DFT results

InZnPt (space group F-43m, no. 216)
functional: PBEsol
unit cell volume (12 atoms): 231.9 Å³